DFT results

Crystal & Space group & Method & Result \\
\hline
tetragonal Ta4Pd & I4/mmm & r2SCAN & volume of the unit cell (10 atoms) 173.9 Å³ \\
orthorhombic HfZrGe2 & Pmc21 & r2SCAN & volume of the unit cell 147.8 Å³; number of formula units Z 2 \\
antiperovskite Sc3AlC & - & LDA & volume of the unit cell 86.49 Å³; number of atoms in the cell 5 \\
orthorhombic ScGa3N4 & Pmn21 & r2SCAN & volume of the unit cell 193.3 Å³; number of atoms in the cell 16 \\